Computed values

Rb₃OsBr₂F₆ [P3̄m1, #164] / DFT (r2SCAN) / effective mass of holes in the a–b plane: 26 m₀ / hole effective mass along the c axis: 5.6 m₀
Nb₃Ge₅ [P4̄n2, #118] / DFT (r2SCAN) / formation energy: -0.2 eV/atom
TlHPO3 [P21/c] / DFT (r2SCAN) / thallium 6s occupation number per atom: 1.9 / centroid of the occupied Tl 6s PDOS (E_VBM = 0): -2.75 eV / thallium 6p occupation number per atom: 0.5 / centroid of the occupied Tl 6p PDOS (E_VBM = 0): -3.20 eV / hydrogen 1s occupation number per atom: 0.4 / centroid of the occupied H 1s PDOS (E_VBM = 0): -8.17 eV
Dy10TiSi9O34 [Cm] / DFT (r2SCAN) / density: 5.69 g/cm3 / ΔE vs. competing phases: 44 meV per atom
Ta₃NbC [C2/m, #12] / optB88-vdW / density of states N(E) averaged over approximately EF ± 0.2 eV: 0.623 states/eV per atom
TiIr6Al5 [Immm] / DFT (r2SCAN) / interband contribution to ε2 at 3 eV: 16 / interband contribution to ε2 at 5 eV: 10
Sr3InO [Pm-3m] / DFT-LDA / density of states N(E) averaged over approximately EF ± 0.2 eV: 1.000 states/eV per atom
Ca₈SnGeP₂ [I4/mmm, #139], at p = 2 GPa / hybrid DFT (HSE06) / volume per atom: 29 Å³ per atom